Computed values

MnCo5Pd2 (I4/mmm) by HSE06 → lowest optical-branch frequency at the BZ center (negative for an imaginary mode) 109.5 1/cm
Cu3PS4 (Pmn21), V on Cu's site, site 2a at 0 0.15 0 by r2SCAN with HSE06 band edges → zero-phonon line energy E_ZPL for capture of a hole by the defect with charge 0 1.45 eV, reorganisation energy λ for hole capture by a centre of charge 0 0.43 eV, ⟨ħω⟩ (h⁺ capture, initial q = 0) 27 meV, lower bound to the Huang-Rhys S factor for hole capture at a centre in charge state 0 15.8, classical activation energy for non-radiative capture of a hole by the defect with charge 0 0.61 eV, luminescence band maximum for radiative capture of a hole by the defect with charge 0 1.02 eV
CaMgGe (Pnma), at 600 kelvin by r2SCAN → a-axis κ_ph within one 100 nm crystallite 1.9 W m-1 K-1, intragrain lattice thermal conductivity along b for a grain size of 100 nm 2.0 W m-1 K-1, grain-interior phonon thermal conductivity parallel to c at 100 nm grain size 1.9 W m-1 K-1
Ca₃Al₂Ge₂ (C2/m) by r2SCAN → absolute value of eQV_zz/h at the germanium nucleus 54.9 MHz, highest Ge NQR frequency 9.15 MHz
AlB₂N₃ (Cm), pressure: 3 GPa by r2SCAN+rVV10 → CBM effective mass 0.87 mₑ
AuSiAs (C2), at 300 kelvin by r2SCAN → lattice thermal conductivity κ_L in the a direction 20 W m-1 K-1, b-direction phonon thermal conductivity k_ph 29 W m-1 K-1, lattice thermal conductivity along the c axis 31 W m-1 K-1
BaSrNI (R-3m), at 300 kelvin by r2SCAN+rVV10 → phonon frequency below which 50% of the heat is carried 52 1/cm, phonon frequency below which 90% of the heat is carried 117 1/cm
(110) CoNiAs surface (F-43m), slab thickness = 5.7 Å by HSE03 (remark: doubtful: it includes the strain energy of another functional's geometry) → specific surface energy 1.37 J/m^2
Ba2MgSn6 (P-3m1), (11-20) surface, 13.9 Å film by r2SCAN → D(E) averaged from about 0.2 eV below to about 0.2 eV above E_F 0.395 states/eV per atom
Ce₂TiReN₆ (P2₁/c) by r2SCAN → interband part of Im ε(ω) at a photon energy of 3 eV 11, interband part of Im ε(ω) at a photon energy of 5 eV 6.3
ZnBe4Te5 (R3m), temperature: 300 by r2SCAN → LTC in the direction of easiest heat flow at 300 K from the phonon Boltzmann equation at the r2SCAN level 31.54 W m-1 K-1, isotopically pure average lattice thermal conductivity at 300 K (r2SCAN, BTE) 32.16 W m-1 K-1, four-phonon scattering fraction for heat-carrying modes at 300 K from the Boltzmann transport equation with r2SCAN 8.6 %, phonon mean-free-path at a normalised accumulated thermal conductivity of 0.5 at 300 K (Peierls–Boltzmann equation, r²SCAN) 105.5 nm, phononic thermal conductivity κ_ph parallel to the crystallographic a axis at 300 K from the BTE at the r2SCAN level 31.54 W m-1 K-1, component of the lattice thermal conductivity tensor along b at 300 K (DFT-r2SCAN, BTE) 31.54 W m-1 K-1
Co₃RhIr₁₂ (P4/mmm), 193Ir Mössbauer spectrum by r2SCAN → average isomer shift relative to Ir metal 0.37 mm/s
Nd₅Tl₃ (I4/mcm) by r2SCAN → total moment (4f moments not included) 0.51 μB per formula unit, magnetisation excluding the 4f contribution 0.024 T, degree of spin polarisation at the Fermi energy in per cent (4f moments omitted) 22
Mg4In3 (P63/m) by r2SCAN → unscreened Drude plasma energy 6.26 eV, minimum unscreened plasma energy over polarizations 6.15 eV, lowest plasmon energy 11.34 eV, plasmonic figure of merit −ε′/ε″ at 633 nm 2.5, solar-weighted absorptance of an optically thick sample 11 %, daylight transmittance of a 10 nm film 17 %
LiPd₂In (I4/mmm) by r2SCAN → interband part of Im ε(ω) at a photon energy of 0.5 eV 27, interband part of Im ε(ω) at a photon energy of 0.75 eV 33, interband part of Im ε(ω) at a photon energy of 1 eV 23, interband part of Im ε(ω) at a photon energy of 1.25 eV 17, interband part of Im ε(ω) at a photon energy of 1.5 eV 13, interband part of Im ε(ω) at a photon energy of 2 eV 9.8
(010) Y₂Pt surface (Pnma) by r2SCAN → WF 3.14 eV